{"compound": "LaScHfPt2", "space_group": "I-4m2", "method": "r2SCAN meta-GGA", "unit cell volume (Z = 2) [Å³]": 229.0}
{"compound": "RuGa", "space_group": "Immm", "method": "HSE06 hybrid DFT", "unit-cell volume [Å³]": 113.0, "number of atoms in the cell": 8, "volume per atom [Å³]": 14.13}
{"compound": "CsCu2Cl3", "space_group": "Cmcm", "method": "r2SCAN+rVV10", "volume of the conventional unit cell (Z = 4) [Å³]": 586.8, "volume per atom [Å³]": 24.45}
{"compound": "tetragonal Ni2ReRh5", "space_group": "No. 139", "method": "r2SCAN meta-GGA", "conventional cell volume (16 atoms) [Å³]": 210.8, "volume per atom [Å³]": 13.17}
{"compound": "hexagonal Cu2In3La", "space_group": "No. 191", "method": "DFT (PBEsol)", "cell volume (6 atoms) [Å³]": 124.8, "volume per atom [Å³]": 20.80}
{"compound": "orthorhombic Co4Ir3Ru", "space_group": "No. 47", "method": "MACE-MPA-0 (machine-learned potential)", "conventional cell volume [Å³]": 101.8, "number of atoms in the cell": 8, "volume per atom [Å³]": 12.73}
{"compound": "InScNBi", "space_group": "P3m1", "method": "DFT (PBE)", "cell volume [Å³]": 91.09, "number of atoms in the cell": 4}
{"compound": "orthorhombic C2LuPt", "space_group": "No. 38", "method": "r2SCAN meta-GGA", "unit cell volume (8 atoms) [Å³]": 105.9, "volume per atom [Å³]": 13.24}
{"compound": "NbCd3", "space_group": "Pm-3m", "method": "r2SCAN meta-GGA", "volume of the unit cell (Z = 1) [Å³]": 77.96, "volume per atom [Å³]": 19.49}
{"compound": "rhombohedral Al3As6In4P", "space_group": "No. 160", "method": "MACE-MPA-0 (machine-learned potential)", "volume of the conventional unit cell (hexagonal axes, Z = 3) [Å³]": 1105}
{"compound": "Ca2Ag6Zn", "space_group": "P-3m1", "method": "PET-MAD-S 1.6 (machine-learned potential)", "unit cell volume [Å³]": 185.0, "number of formula units Z": 1}
{"compound": "monoclinic O16PbTi5Zn4", "space_group": "No. 8", "method": "r2SCANh", "conventional cell volume [Å³]": 582.4, "number of atoms in the cell": 52}
{"compound": "tetragonal ordered Cd0.8Hg0.2Se0.2Te0.8", "space_group": "No. 82", "method": "Stillinger-Weber (force field)", "conventional cell volume (20 atoms) [Å³]": 651.6}
{"compound": "NaAgLiRhH6", "space_group": "P3m1", "method": "OFR2", "volume of the unit cell [Å³]": 113.0, "number of formula units Z": 1}
{"compound": "cubic BC3Hf4", "space_group": "No. 221", "method": "r2SCAN meta-GGA", "unit cell volume [Å³]": 102.6, "number of atoms in the cell": 8}
{"compound": "ZrMnAl", "space_group": "Cmcm", "method": "r2SCAN meta-GGA", "volume of the conventional unit cell (Z = 8) [Å³]": 415.4}
{"compound": "kesterite Cu2GeS4Zn", "method": "r2SCAN meta-GGA", "volume of the conventional unit cell [Å³]": 296.5, "number of formula units Z": 2}
{"compound": "Ti6RuCu", "space_group": "I4/mmm", "method": "r2SCAN meta-GGA", "cell volume V [Å³]": 251.6, "number of atoms in the cell": 16, "volume per atom [Å³]": 15.72}
{"compound": "Sc2Ti2S7", "space_group": "C2/m", "method": "MACE-MPA-0 (machine-learned potential)", "unit cell volume (Z = 2) [Å³]": 529.0, "volume per atom [Å³]": 24.04}
{"compound": "B2 LuMg", "space_group": "No. 221", "method": "DFT (PBEsol)", "cell volume V [Å³]": 49.46, "number of atoms in the cell": 2}
{"compound": "rhombohedral MnO8Sr3V", "space_group": "No. 160", "method": "PET-OMat-S (machine-learned potential)", "conventional cell volume (hexagonal axes, Z = 3) [Å³]": 564.5, "volume per atom [Å³]": 14.47}
{"compound": "orthorhombic AuCaLaPd", "space_group": "No. 38", "method": "r2SCAN meta-GGA", "unit cell volume [Å³]": 203.8, "number of formula units Z": 2}
{"compound": "orthorhombic Al3BN4", "space_group": "No. 25", "method": "PET-MAD-S 1.6 (machine-learned potential)", "conventional cell volume [Å³]": 73.75, "number of atoms in the cell": 8}
{"compound": "hexagonal Ag3Au3Sn2", "space_group": "No. 187", "method": "r2SCAN meta-GGA", "cell volume [Å³]": 152.1, "number of atoms in the cell": 8}